First-principles data

r2SCAN run on Ta2BaRb2O7 (space group I4/mmm, no. 139) finished: ΔE_hull = 0.0 meV/atom, cohesive energy of the solid = 6.25 eV atom⁻¹, density ρ = 7.03 g/cm3, formation enthalpy with spin-orbit coupling = -2.967 eV atom⁻¹
HSE06 run on HfPTe (space group Immm, no. 71) finished: calculated Eg (with SOC) = 0.00 eV
PET-OMAD-S (machine-learned potential) run on Be4Te3Se (space group Amm2, no. 38) finished: ΔHf = -0.38 eV atom⁻¹
r2SCAN run on half-Heusler BiNiGd finished: stiffness matrix element C11 = 180 GPa, stiffness matrix element C12 = 37.9 GPa, stiffness matrix element C44 = 41.8 GPa
r2SCAN run on Au2PdGe4 (space group P2/m, no. 10) finished: density of states at the Fermi level with spin-orbit coupling = 0.35 per eV per atom
r2SCAN run on Rh3La4 (space group I-43d, no. 220), Al at infinite dilution (remark: it replaces La; with a chemical potential of -0.28 eV for the replaced atom) finished: heat of solution with respect to the pure elemental solute = -0.08 eV
r²SCAN+U run on FeTi2O10P2 (space group P21/c, no. 14) finished: iron phonon band centre = 205 1/cm, titanium phonon band centre = 330 1/cm, phosphorus phonon band centre = 647 1/cm, oxygen phonon band centre = 495 1/cm
r²SCAN+rVV10 run on Sc3MnRb3S8 (space group R-3m, no. 166) finished: Vzz at the Rb nucleus = -9.77 ×10²¹ V/m², (Vxx − Vyy)/Vzz at the Rb site = 0.27, modulus of the rubidium nuclear quadrupole coupling e²Qq/h = 31.5 MHz, highest nuclear quadrupole resonance frequency of rubidium = 15.9 MHz, Vzz at the Mn nucleus = -0.28 ×10²¹ V/m², (Vxx − Vyy)/Vzz at the Mn site = 0.04
LDA run on Ti4WCu3 (space group P4/mmm) (remark: doubtful: it includes the strain energy of another functional's geometry) finished: ΔHf = -0.03 eV atom⁻¹
PBEsol run on La2Sr (space group I4/mmm, no. 139) finished: C13 = 15.29 GPa, C33 = 37.48 GPa, C44 = 16.44 GPa, Drude ħω_p (rms average over x, y and z) = 2.931 eV, basal-plane Drude plasma energy ħω_p = 3.370 eV, c-axis unscreened plasma energy = 1.748 eV
r2SCAN run on Ga4Ta2Y (space group I4/mmm, no. 139) finished: stiffness matrix element C11 = 220 GPa, stiffness matrix element C12 = 108 GPa, stiffness matrix element C13 = 71.0 GPa, stiffness matrix element C33 = 271 GPa, stiffness matrix element C44 = 66.1 GPa, stiffness matrix element C66 = 129 GPa
r2SCAN run on Ru3Hf2Sb2 (space group R3m, no. 160), T/K = 300 finished: κL,a = 11 W/m·K, lattice thermal conductivity along [010] = 11 W/m·K, lattice part of the thermal conductivity along c = 9.3 W/m·K
PBEsol run on Co4EuSb3 (space group P4/mmm, no. 123) finished: D(E) averaged from about 0.2 eV below to about 0.2 eV above EF = 0.949 states/eV per atom, spin polarization near the Fermi level = 31.33 %, maximum local spin moment = 6.801 μ_B
r2SCAN run on Y2Ni21B6 (space group Fm-3m), (100) surface finished: surface energy per unit area = 2.25 J/m^2
r²SCAN with HSE06 band edges run on α-Al2O3 (space group R-3c), Si on O's site (remark: further charges may be stable) finished: charge-state transition level (2+/+) referenced to the VBM = 4.82 eV, charge-state transition level (2+/+) under the CBM = 3.27 eV, charge-state transition level (+/0) referenced to the VBM = 5.05 eV, charge-state transition level (+/0) under the CBM = 3.04 eV
r2SCAN run on Zn4Ag8Y (space group I4/mmm, no. 139) finished: ε2 at 3 eV excluding the intraband (Drude) term = 5.4, ε2 at 5 eV excluding the intraband (Drude) term = 5.2